Calculated properties

Formula & Space group & Case & Functional & Result \\
\hline
ordered Ca3Ga0.5Al0.5 & - & (100)-cut slab, ~13 Å thick ({110} of the parent tetragonal lattice), outermost Al replaced by In & HISS+SOC & calculated band gap 0.0 eV \\
Ta2Ir12AlGa & I4/mmm & - & PET-OMat-S (machine-learned potential) & lowest optical phonon at the zone centre (negative if imaginary) 85.78 cm⁻¹ \\
Sn3As & Pmm2 & - & r2SCAN+rVV10 & states at Fermi level with spin-orbit coupling 0.39 per eV per atom \\
Er2Si2O7 & P21/c & - & r2SCAN meta-GGA & elastic constant (C11) 206 GPa; elastic constant (C12) 121 GPa; elastic constant (C13) 111 GPa; elastic constant (C22) 282 GPa; elastic constant (C23) 97.4 GPa; elastic constant (C33) 232 GPa \\